r²SCAN+rVV10 run on Cs₂PbGeI₆ (Fm-3m, cubic) finished: unit cell volume (Z = 4) = 1788 Å³